Simulation summary

Task: estimate the r2SCAN result for MgPt2Al2 in P-3m1.
Answer: unit cell volume (Z = 1) 83.35 Å³ and volume per atom 16.67 Å³